Formula	Space group	Case	Functional	Remark	Result
CaYCuSe2S	Cmcm	-	r²SCAN+SOC	-	undoped a-axis Seebeck coefficient at 600 K -551 uV/K; undoped a-axis Seebeck coefficient at 900 K -401 uV/K; Sb (undoped, 900 K) -144 uV/K
calcium platinum copper boride CaPt6CuB2	P6/mmm	-	r2SCAN meta-GGA	-	unscreened free-carrier plasma energy ħω_p 5.81 eV; minimum unscreened plasma energy over polarizations 4.91 eV; lowest plasmon frequency 17.10 eV; −ε1/ε2 at 633 nm 0.49; opaque-surface solar absorptance α_sol 35 %; luminous transmittance of a 10 nm thick film 24 %
Sr4BiAsO	I4mm	-	r²SCAN+rVV10 and r²SCAN	signs depend on the cell's orientation	piezoelectric strain constant d15 -0.6 pC/N; piezoelectric strain constant d31 -2.5 pC/N; piezoelectric strain constant d33 9.3 pC/N
BaSr(SeO3)2	R-3	positive charge carriers (holes)	r²SCAN+SOC	-	thermoelectric power (TEP) at 300 K with doping of 1e+18 per cubic centimetre 639 uV/K; thermoelectric power (TEP) at 300 K with doping of 1e+19 per cubic centimetre 441 uV/K; thermoelectric power (TEP) at 300 K with doping of 1e+20 per cubic centimetre 246 uV/K; thermoelectric power (TEP) at 300 K with doping of 1e+21 per cubic centimetre 83 uV/K
P-copper(I) tetrathiomolybdate	-	hydrogen interstitial defect (H_i)	r²SCAN+rVV10 with HSE06 band edges	-	unpaired electron count at charge +1 0.00; unpaired electron count at charge 0 1
tungsten beryllium carbide W2Be2C3	P6_3/mmc	(10-10) facet	r2SCAN meta-GGA	-	specific surface energy 2.18 J/m²
rubidium yttrium neptunium selenide Rb4YNp3Se8	R-3m	-	r²SCAN+rVV10	-	E_f -1.86 eV atom⁻¹
lithium molybdenum nitride Li6MoN4	P4_2/nmc	-	r2SCAN meta-GGA	-	Vzz at the Mo nucleus 9.46 ×10²¹ V/m²; EFG asymmetry (Mo) 0.00; Mo quadrupolar coupling constant CQ (absolute value) 5.03 MHz; highest NQR transition frequency for Mo 1.51 MHz; Vzz at the N nucleus 1.31 ×10²¹ V/m²; EFG asymmetry (N) 0.91
Pr4Ru3Rh12Hg9B8	C2/m	-	r2SCAN meta-GGA	4f moments left out	magnetic moment 0.00 Bohr magnetons per atom
sodium niobium sulfide Na3NbS4	Fdd2	-	r2SCAN meta-GGA	-	convex hull distance ΔE_hull 0.0 meV per atom; cohesive energy 4.01 eV atom⁻¹; volumetric mass density 2.52 g/cm^3
BaTi6O13 (barium hexatitanate)	P-1	positive charge carriers (holes)	r²SCAN+SOC	-	peak relaxation-time-normalized power factor at 300 K 5.2 ×10¹⁰ W/(m K² s); peak relaxation-time-normalized power factor at 600 K 8.5 ×10¹⁰ W/(m K² s); peak relaxation-time-normalized power factor at 900 K 9.4 ×10¹⁰ W/(m K² s)
Na3Ba3Bi2As	P-62m	-	r²SCAN shifted to the HSE06 gap+SOC	-	no(589 nm) 3.73; refractive index nc at 589 nm 3.43
K2LiAsO4	C2/m	-	r2SCAN meta-GGA	-	As quadrupolar coupling constant CQ (absolute value) 8.27 MHz; highest NQR transition frequency for As 4.15 MHz
delafossite ScCuO2	R-3m	biaxially strained by +4.5% in the (0001) plane	r²SCAN-L	-	total energy per atom referenced to zero strain 32.00 meV per atom; direction-averaged in-plane stress σip (positive for tension) 9.055 GPa
Mn-Fe-Co compound MnFeCo2	P4/mmm	-	r²SCAN+SOC	-	magnetocrystalline anisotropy constant -0.071 MJ/m³; magnetic anisotropy energy (MAE) -0.0051 meV per magnetic atom; spin contribution to the magnetization 2.33 T
Ag2In2TeSe3	C2	-	r2SCAN meta-GGA	-	hole effective mass mh* harmonically averaged over directions 0.157 mₑ